First-principles data

We ran r2SCAN on LaPd5P in P4/mmm, #123 and found that its Re(ε) at 633 nm is 7.0 and its imaginary part of the dielectric function at 633 nm is 21.

When LaMgIrIn3 in Pmma, #51 is calculated with r2SCAN, the Re(ε) at 633 nm is 2.0 and the imaginary part of the dielectric function at 633 nm is 28.